Simulation summary

With r2SCAN+U, we obtain for Ba2NiNbO6 (Fm-3m) an energy above hull of 66 meV/atom, a states at Fermi level of 0.15 per eV per atom, an unenhanced Sommerfeld coefficient of 3.6 mJ/(mol K²) and a density of 6.63 g/cm³.
With DFT (r2SCAN), we obtain for CuAu3Zn4 (R-3m, No. 166) an energy above hull of 20 meV/atom, a cohesive energy of 2.69 eV/atom, a states at Fermi level of 0.24 per eV per atom, an unenhanced Sommerfeld coefficient of 4.48 mJ/(mol K²), a density of 12.75 g/cm³ and a formation energy with spin-orbit coupling of -0.192 eV/atom.
Calculations on Gd2Fe17C3 (R-3m, No. 166) with DFT (r2SCAN) yield an energy above hull of 37 meV/atom, a cohesive energy of 5.06 eV/atom, a states at Fermi level of 0.50 per eV per atom, an unenhanced Sommerfeld coefficient of 25.7 mJ/(mol K²) and a density of 7.81 g/cm³.
Calculations on CaLaAgTe3 (P21/m, No. 11) with r2SCAN+rVV10 yield an isochoric heat capacity (50 K) of 76.8 J/(mol K), an isochoric heat capacity (100 K) of 121.8 J/(mol K), an isochoric heat capacity (200 K) of 141.6 J/(mol K), an isochoric heat capacity (298 K) of 145.8 J/(mol K), an isochoric heat capacity (600 K) of 148.8 J/(mol K) and an isochoric heat capacity (1000 K) of 149.4 J/(mol K).
With PBEsol+DMFT, we obtain for Co5Al (P-62m, No. 189) (at 4 gigapascals) an electronic heat capacity coefficient γ of 58.350 mJ/(mol K²).
With DFT (r2SCAN), we obtain for TiVMnCo (F-43m, No. 216) an energy above hull of 137 meV/atom, a cohesive energy of 4.51 eV/atom, a states at Fermi level of 0.64 per eV per atom, an unenhanced Sommerfeld coefficient of 6.04 mJ/(mol K²) and a density of 7.13 g/cm³.
With r2SCAN, harmonic, at constant volume, we obtain for Fe3Cd2B (P4132, No. 213) a harmonic heat capacity at 298 K by r2SCAN of 135.6 J/(mol K).
Calculations on CoPdB2 (P21/c, No. 14) with PBEsol+DMFT yield an electronic heat capacity coefficient γ of 7.172 mJ/(mol K²).
Calculations on La2ZrCo (Pnma, No. 62) with DFT (r2SCAN) yield an energy above hull of 233 meV/atom, a cohesive energy of 4.50 eV/atom, a states at Fermi level of 1.20 per eV per atom, an unenhanced Sommerfeld coefficient of 11.32 mJ/(mol K²) and a density of 6.74 g/cm³.
With DFT (r2SCAN), we obtain for CaC2-II (C2/c) a lowest optical phonon at the zone centre (negative if imaginary) of 94.10 cm⁻¹, a mean linear thermal expansion coefficient at 300 K of 15.87 10⁻⁶/K, a mean Grüneisen parameter at 300 K of 1.279, a heat capacity at constant pressure at 300 K of 60.66 J/(mol K) and an entropy at 298.15 K of 68.04 J/(mol K). In the lab, CaC2 (I4/mmm) shows a standard entropy of 69.96 J/(mol K) (298 K). In the lab, CaC2 (cubic, Fm-3m) shows a linear thermal expansion coefficient of 10.1 10⁻⁶/K. In the lab, CaC2 (α) shows a heat capacity of 62.34 J/(mol K) (298 K).
With DFT (r2SCAN), we obtain for Mg4Ag3Au2 (C2/m, No. 12) an energy above hull of 29 meV/atom, a cohesive energy of 2.83 eV/atom, a states at Fermi level of 0.27 per eV per atom, an unenhanced Sommerfeld coefficient of 5.76 mJ/(mol K²), a density of 8.48 g/cm³ and a formation energy with spin-orbit coupling of -0.363 eV/atom.
Calculations on ZrCu5Al7 (Imm2, No. 44) with DFT (r2SCAN) yield an energy above hull of 2 meV/atom, a cohesive energy of 4.22 eV/atom, a states at Fermi level of 0.22 per eV per atom, an unenhanced Sommerfeld coefficient of 6.8 mJ/(mol K²) and a density of 5.40 g/cm³.
Calculations on LaPd3Au9 (C2/m, No. 12) with DFT (r2SCAN) yield an energy above hull of 19 meV/atom, a cohesive energy of 3.95 eV/atom, a states at Fermi level of 0.30 per eV per atom, an unenhanced Sommerfeld coefficient of 9.4 mJ/(mol K²), a density of 15.3 g/cm³ and a formation energy with spin-orbit coupling of -0.331 eV/atom.
With PBEsol+DMFT, we obtain for the (001) face of HfTiN2 (I41/amd, No. 141) (t_film = 4.4 Å) an electronic heat capacity coefficient γ of 5.268 mJ/(mol K²).
With DFT (PBEsol), we obtain for ScAlTa2O8 (P2/m, No. 10) a lowest optical phonon at the zone centre (negative if imaginary) of 48.09 cm⁻¹, a mean electronic relative permittivity of 5.032, a mean linear thermal expansion coefficient at 300 K of 3.463 10⁻⁶/K, a mean Grüneisen parameter at 300 K of 0.780, a heat capacity at constant pressure at 300 K of 222.6 J/(mol K) and an entropy at 298.15 K of 222.0 J/(mol K).
Calculations on Hf8C5N3 (R-3m, No. 166) with DFT (r2SCAN) yield an isochoric heat capacity (50 K) of 58 J/(mol K), an isochoric heat capacity (100 K) of 142 J/(mol K), an isochoric heat capacity (200 K) of 245 J/(mol K), an isochoric heat capacity (298 K) of 306 J/(mol K), an isochoric heat capacity (600 K) of 370 J/(mol K) and an isochoric heat capacity (1000 K) of 389 J/(mol K).
Calculations on monoclinic copper germanium sulphide (Cu2GeS3) (Cc, No. 9) with r2SCAN, harmonic yield a ratio of the lowest phonon gap's upper edge to its lower (1 if there is no gap) by r2SCAN of 1.36, a zero-point energy by r2SCAN of 38.6 meV per atom and a vibrational entropy at 298 K by r2SCAN of 182.4 J/(mol K). Experimentally, it has a standard entropy of 189 J/(mol K) (298 K, EMF).
With DFT (r2SCAN), we obtain for ErRu2Ge2 (I4/mmm, No. 139) an isochoric heat capacity (50 K) of 38.0 J/(mol K), an isochoric heat capacity (100 K) of 76.5 J/(mol K), an isochoric heat capacity (200 K) of 107.5 J/(mol K), an isochoric heat capacity (298 K) of 116.5 J/(mol K), an isochoric heat capacity (600 K) of 122.5 J/(mol K) and an isochoric heat capacity (1000 K) of 124.0 J/(mol K).
Calculations on Sn4BiSb3 (Pm-3m, No. 221) with r2SCAN+rVV10 yield an energy above hull of 28 meV/atom, a cohesive energy of 3.08 eV/atom, a states at Fermi level of 0.45 per eV per atom, an unenhanced Sommerfeld coefficient of 8.48 mJ/(mol K²), a density of 7.48 g/cm³ and a formation energy with spin-orbit coupling of 0.024 eV/atom.
With r2SCAN, harmonic, we obtain for Hf3GeO8 (I-42m, No. 121) a ratio of the lowest phonon gap's upper edge to its lower (1 if there is no gap) by r2SCAN of 1.01, a zero-point energy by r2SCAN of 71.9 meV per atom and a vibrational entropy at 298 K by r2SCAN of 223 J/(mol K).
With r2SCAN, quasi-harmonic to first order, at constant pressure, with the electrons' part, if any, we obtain for B18O21N4 (R32, No. 155) a heat capacity at constant pressure at 300 K by r2SCAN of 507 J/(mol K).
With PBEsol+DMFT, we obtain for the (100) face of Pd5Cu2Sb (I4/mmm, No. 139) (t_film = 4.0 Å) an electronic heat capacity coefficient γ of 12.288 mJ/(mol K²).
Calculations on URhGa (P-62m) with DFT (r2SCAN) yield an energy above hull of 0.0 meV/atom, a cohesive energy of 5.27 eV/atom, a states at Fermi level of 0.78 per eV per atom, an unenhanced Sommerfeld coefficient of 5.49 mJ/(mol K²), a density of 12.11 g/cm³ and a formation energy with spin-orbit coupling of -0.717 eV/atom. In the lab, it shows a Sommerfeld coefficient of 39.9 mJ/(mol K²) (Fe2P type).
Calculations on Rh2CuGe (Fm-3m, No. 225) with DFT (r2SCAN) yield an energy above hull of 0.0 meV/atom, a cohesive energy of 5.06 eV/atom, a states at Fermi level of 0.36 per eV per atom, an unenhanced Sommerfeld coefficient of 3.40 mJ/(mol K²) and a density of 10.88 g/cm³.
Calculations on Co7Si (Fm-3m, No. 225) with PBEsol+DMFT at 600 K with a fixed double counting yield a magnetic ions' share of the states at the poorer edge of the gap by DMFT, taken as 0 if there is no gap or a wide band sets it of 0.00 % and an electronic heat capacity coefficient by DMFT of 69.6 mJ/(mol K²).
Calculations on La3CuZn3 (Imm2, No. 44) with DFT (r2SCAN) yield an energy above hull of 31 meV/atom, a cohesive energy of 3.16 eV/atom, a states at Fermi level of 0.89 per eV per atom, an unenhanced Sommerfeld coefficient of 14.70 mJ/(mol K²) and a density of 6.54 g/cm³.
With DFT (r2SCAN), we obtain for Sr2NiPt3Al4 (P-4m2) an energy above hull of 52 meV/atom, a cohesive energy of 4.87 eV/atom, a states at Fermi level of 0.49 per eV per atom, an unenhanced Sommerfeld coefficient of 11.6 mJ/(mol K²), a density of 7.97 g/cm³ and a formation energy with spin-orbit coupling of -0.888 eV/atom.
Calculations on TiRhPdCu (F-43m, No. 216) with DFT (r2SCAN) yield an energy above hull of 40 meV/atom, a cohesive energy of 5.07 eV/atom, a states at Fermi level of 0.37 per eV per atom, an unenhanced Sommerfeld coefficient of 3.48 mJ/(mol K²) and a density of 9.65 g/cm³.
With r2SCAN+rVV10, we obtain for Ba2ZnSb2 (Cmc21) an isochoric heat capacity (50 K) of 71.0 J/(mol K), an isochoric heat capacity (100 K) of 106.0 J/(mol K), an isochoric heat capacity (200 K) of 119.5 J/(mol K), an isochoric heat capacity (298 K) of 122.5 J/(mol K), an isochoric heat capacity (600 K) of 124.0 J/(mol K) and an isochoric heat capacity (1000 K) of 124.5 J/(mol K).
With DFT (r2SCAN), we obtain for Sc4GeTe3 (I4/mmm, No. 139) an energy above hull of 49 meV/atom, a cohesive energy of 4.58 eV/atom, a states at Fermi level of 0.48 per eV per atom, an unenhanced Sommerfeld coefficient of 9.04 mJ/(mol K²), a density of 5.38 g/cm³ and a formation energy with spin-orbit coupling of -1.227 eV/atom.
Calculations on SrPtZn2 (Cmcm, No. 63) with DFT (r2SCAN) yield an energy above hull of 12 meV/atom, a cohesive energy of 3.23 eV/atom, a states at Fermi level of 0.47 per eV per atom, an unenhanced Sommerfeld coefficient of 4.40 mJ/(mol K²), a density of 7.96 g/cm³ and a formation energy with spin-orbit coupling of -0.601 eV/atom.
With DFT (r2SCAN), we obtain for ZrFe4Ag (F-43m, No. 216) an energy above hull of 108 meV/atom, a cohesive energy of 4.54 eV/atom, a states at Fermi level of 0.30 per eV per atom, an unenhanced Sommerfeld coefficient of 4.26 mJ/(mol K²) and a density of 8.18 g/cm³.